DFT results

| compound | symmetry | theory | result |
|---|---|---|---|
| Hf2Ir2MoWZr2 | P-4m2, #115 | PET-MAD-S 1.6 (machine-learned potential) | unit cell volume 142.7 Å³; number of formula units Z 1; volume per atom 17.83 Å³ |
| Ga3Sc3Ti2 | P63/mcm, #193 | GGA-PBE | unit cell volume 305.3 Å³; number of atoms in the cell 16 |
| MoPtTe4 | P-6m2, #187 | rVV10 | unit cell volume (Z = 1) 162.0 Å³ |
| Al20Ga6Na2NiO41 | C2/m, #12 | r²SCAN | unit cell volume 1378 Å³; number of formula units Z 2 |